First-principles data

GaMg3Rh4 (P4/mmm, #123) | optB88-vdW+SOC | calculated energy band gap 0.00 eV
Rb2RuBrCl5 (I4mm) | HSE06 | calculated energy band gap 1.68 eV
As2K3LaO8 (P2_1, #4) | HSE06 | calculated energy band gap 6.01 eV
Sr2MnGaO5 (Ima2) | HSE06 | calculated energy band gap 2.87 eV
C8H4N2 (P2_1/c, #14), P = 1.5 GPa | DD-RSH-CAM | calculated energy band gap 5.47 eV
Ta3Rh7 (C2/m) | r²SCAN | calculated energy band gap 0.00 eV
O6RuScSr2 (Fm-3m, #225), in the Ba2ScRuO6 lattice | HSE06 | calculated energy band gap 1.94 eV
BaAg2SiSe4 (I-42m) | DSH | calculated energy band gap 1.81 eV [expt.: band gap = 1.83 eV (tetragonal)]
Eu2Ni12P7 (P-6, #174) | r²SCAN | calculated energy band gap 0.00 eV
V3Ni9Cu2 (Cmmm) | HSE06 | calculated energy band gap 0.00 eV
(100)-oriented Cl2Cs2F4Rh surface (I4/mmm, #139), t_film = 10.4 Å | HSE06 | calculated energy band gap 2.02 eV
IIrO6Tl (P312, #149) | r²SCAN | calculated energy band gap 0.34 eV
InLa5S8 (I-4, #82) | HSE06 | calculated energy band gap 1.44 eV
β-zinc(II) oxalate | HSE06 | calculated energy band gap 5.18 eV
(10-10)-oriented Al3Ir2PdZr3 surface (P-62m, #189), t_film = 12.3 Å | HISS | calculated energy band gap 0.00 eV
LiHfPd2 (Fm-3m), on the lattice of MgHfPd2 | PBEsol | calculated energy band gap 0.00 eV
Sc3In3Al2N8 (P2/m), -3% uniaxial strain along [010], other dimensions held | LDA | calculated energy band gap 1.74 eV
BeCd3Te4 (P-43m, #215) | G0W0 with spin-orbit coupling | calculated energy band gap 2.13 eV
BaLa2Ta2N6 (I4/mmm) | r²SCAN | calculated energy band gap 0.00 eV
2H-vanadium(IV) selenide (P6_3/mmc, #194), isolated sheet, 1-layer slab | HSE03 | calculated energy band gap 0.74 eV
Cu8O7 (I-4m2, #119) | r²SCAN | calculated energy band gap 0.00 eV
HgMg4O5 (C2/m, #12) | HSE06 | calculated energy band gap 2.84 eV
HfNiPtZn (Imm2, #44) | HSE12s | calculated energy band gap 0.00 eV
HfS6Zr2 (P-31m, #162), in the HfTi2S6 lattice | PBE0 | calculated energy band gap 1.79 eV